DFT results

| Compound | Space group | Theory | Conventional cell volume [Å³] | Number of atoms in the cell | Volume per atom [Å³] |
|---|---|---|---|---|---|
| Zr2TiPtS8 | P2/m | SevenNet-l3i5+D3(BJ) (machine-learned potential) | 234.8 | 12 | 19.57 |